- InGaN₂(100) [Pmc2₁] [wurtzite (11-20)]/Bi₂Al₄O₉(100) [Pbam]: r2SCAN+rVV10 work of separation 0.78 J/m^2, closest atomic contact across the interface 2.22 Å, interface dipole barrier 0.92 eV
- P63/mmc Tl(10-10) on I41/amd HfSiO4(100): r2SCAN+rVV10 (remark: this method failed a lab check: work of separation) work of separation 0.494 J/m^2
- P4/mmm K2PtCl4(201) on F-43m InP(110): r2SCAN+rVV10 work of separation 0.252 J/m^2, closest atomic contact across the interface 2.74 Å, interface dipole barrier -1.30 eV
- TiC(100) [Fm-3m]/LaTe(100) [Fm-3m]: r2SCAN+rVV10 work of separation 1.37 J/m^2, closest atomic contact across the interface 2.58 Å, work function difference (TiC minus LaTe) 1.71 eV